Within SCAN, Reuss's bound, as under hydrostatic pressure, hcp Cd [P63/mmc] is found to have a compression modulus of 43 GPa. Experiment gives it a bulk modulus of 47.1 GPa.
Tl2H2I3Br [Fmm2, #42] (ε_biax = +1% in the (001) plane) was studied in PBEsol (remark: without LO-TO splitting), where its top zone-centre optical mode equals 1137 cm^-1.
BN [P6_3/mmc, #194] was studied in r²SCAN+rVV10, where its formation energy per atom equals -1.4 eV per atom. Experimentally, BN (P63/mmc) has a formation enthalpy of -60.7 kcal/mol (hexagonal, 298 K, combustion calorimetry).
Within HSE06, Fe(SO4)2 [R3, #146] is found to have a calculated direct gap Eg^dir of 0.78 eV.